Computed values

compound; space group; case; functional; remark; result; observed
Mg3PtO2(BO3)2; C2/m, no. 12; (11-1) slab, terminated by O over 2 O; r²SCAN; -; vertical relaxation of surface oxygen (negative towards the centre of the slab) -0.16 angstrom; -
SrAu2Bi4; Cmmm, no. 65; -; r2SCAN+rVV10; -; "interband imaginary permittivity ε″ at 3 eV 11; interband imaginary permittivity ε″ at 5 eV 7.3"; -
Pb2VO2(SeO3)2Cl; P21, no. 4; (10-2) slab; r²SCAN; -; E_surf 0.22 J m-2; -
Rb3La2UTe6; C2/m; -; r2SCAN+rVV10; -; "⟨q_Bader⟩(Rb) 0.78 e; ⟨q_Bader⟩(La) 1.76 e; ⟨q_Bader⟩(U) 1.74 e; ⟨q_Bader⟩(Te) -1.27 e"; -
KCuZrSe3; Cmcm; Al on Zr's site; HSE06; -; "acceptor ionization energy (0/-1) 0.00 eV; (0/-1) acceptor level below the conduction band 1.01 eV"; -
CaSb2Te4; R-3m, no. 166; -; HSE06 + spin-orbit coupling; -; "intrinsic Seebeck coefficient at 300 K with DOS scattering -481 μV K⁻¹; intrinsic Seebeck coefficient at 600 K with DOS scattering -301 μV K⁻¹; intrinsic Seebeck coefficient at 900 K with DOS scattering -206 μV K⁻¹"; -
TaCo4Al5; P4/mmm, no. 123; -; r²SCAN; -; "Ta 5d contribution to N(EF) in states per eV per Ta atom 0.54; Co 3d contribution to N(EF) in states per eV per Co atom 0.42; Al 3p contribution to N(EF) in states per eV per Al atom 0.12"; -
RbHg3Br7; C2/m, no. 12; -; r2SCAN+rVV10; -; "ratio of bulk to shear moduli (K/G) 2.00; speed of longitudinal sound waves 2.01 km s⁻¹; shear sound velocity 1.10 km s⁻¹; average acoustic velocity 1.23 km s⁻¹; Debye temperature 115 K; lower limit of lattice thermal conductivity 0.23 W/m·K"; -
ordered In0.2Al0.8N; R-3m, no. 166; -0.8% biaxial strain in the (0001) plane; PBEsol; without LO-TO splitting; top zone-centre optical mode 799 cm-1; -
TaAs; I41md, no. 109; -; r2SCAN + spin-orbit coupling; The undoped crystal's own electrons and holes change the coefficient by 10 μV/K or more up to 10²⁰ per cm³ at 300 K, up to 10²⁰ at 600 K and up to 10²¹ at 900 K, and the second set's often at heavier doping and lower temperature too. Those values, of which some even have their sign reversed, hang on the overlap, and on giving electrons and holes the same relaxation time. r2SCAN can close a real gap. HSE06 gives these bands no gap; "ratio of electrical conductivity to relaxation time at 300 K without doping 12 ×10¹⁸ per Ω m s; ratio of electrical conductivity to relaxation time at 600 K without doping 25 ×10¹⁸ per Ω m s; ratio of electrical conductivity to relaxation time at 900 K without doping 39 ×10¹⁸ per Ω m s"; -
Mg3Se2S; Cc; Se on S's site, in the growth that favours it most; r2SCAN+rVV10 with HSE06 band edges; -; formation energy E_f of the defect with charge 0 for a Fermi level at the top of the valence band -0.07 eV; -
Pt7Ag; Fm-3m, no. 225; -; GFN1-xTB (tight binding); -; lowest optical phonon frequency at Γ (imaginary shown as negative) 80.33 cm-1; -
Rb2TiP2; Ibam, no. 72; at 300 K; r2SCAN+rVV10; -; "phonon frequency below which 50% of the heat is carried 56 cm-1; phonon frequency below which 90% of the heat is carried 352 cm-1"; -
Li2FeAlO4; Pc; -; r2SCAN+U; -; magnetic moment per atom 0.00 μ_B/atom; -
Fe2Ga2S5; P63/mmc, no. 194; 2D sheet, 1 layer; rVV10; not the ground state; "spin polarisation in the vicinity of the Fermi level -58.68 %; largest local spin magnetic moment μ_spin 2.986 μ_B"; -
BaAl2S4; I422, no. 97; -; r2SCAN+rVV10; -; ΔHf -1.72 eV atom⁻¹; -
Y2Sc3Ga4; P21/c, no. 14; -; r²SCAN; -; "Drude plasma frequency 1.63 eV; root mean square (RMS) electron velocity on the Fermi surface 1.99 ×10⁵ m/s; figure of merit ρ0λ 40.4 ×10⁻¹⁶ Ω m²; lowest Drude plasma frequency 1.36 eV; highest plasma frequency ωp in any direction 1.86 eV; product of resistivity and electron mean free path along the most favourable axis 32.6 ×10⁻¹⁶ Ω m²"; -
SrZn2Ge2; P4/nmm, no. 129; (100) slab, 4.3 Å film; LDA; doubtful: it includes the strain energy of another functional's geometry; E_surf 0.93 J m-2; -
Bi2NiPdO6; P21/c, no. 14; -; r2SCAN+U; -; valence-band separation Ev1 − Ev2 within the VBM spin channel 0.00 eV; -
Cs2Au2SnS4; Fddd, no. 70; mobile holes (h⁺); HSE06 + spin-orbit coupling; -; "thermopower S with 1e+18 carriers/cm³ at 900 K 766 μV K⁻¹; thermopower S with 1e+19 carriers/cm³ at 900 K 568 μV K⁻¹; thermopower S with 1e+20 carriers/cm³ at 900 K 369 μV K⁻¹; thermopower S with 1e+21 carriers/cm³ at 900 K 172 μV K⁻¹"; -
β-Cu2As2O7; -; -; r2SCAN+U; -; "convex hull distance ΔE_hull 15 meV/atom; theoretical density 4.79 g cm⁻³"; Cu2As2O7 (monoclinic): density = 4.67 g/cm³
DyCu4In; F-43m; -; r2SCAN + spin-orbit coupling; The undoped crystal's own electrons and holes change the coefficient by 10 μV/K or more up to 10²¹ per cm³ at 300 K, up to 10²¹ at 600 K and up to 10²¹ at 900 K, and the second set's often at heavier doping and lower temperature too. Those values hang on the overlap, and on giving electrons and holes the same relaxation time. r2SCAN can close a real gap. In the DFT code and without spin-orbit coupling, HSE06 gives these bands no gap; "intrinsic Seebeck coefficient at 300 K with DOS scattering -95 μV K⁻¹; intrinsic Seebeck coefficient at 600 K with DOS scattering -79 μV K⁻¹; intrinsic Seebeck coefficient at 900 K with DOS scattering -55 μV K⁻¹"; -
delafossite LaCuO2; -; substitutional zirconium impurity at the lanthanum site, in the growth that favours it most; r2SCAN with HSE06 band edges; -; formation energy E_f of the defect with charge -1 for a Fermi level at the top of the valence band 6.19 eV; -
CdIn4P4Se; R3m, no. 160; substitutional carbon impurity at the phosphorus site, site 3a at 0 0 0.25; DD-RSH-CAM; -; "acceptor ionization energy (0/-1) 0.06 eV; (0/-1) acceptor level below the conduction band 1.28 eV"; -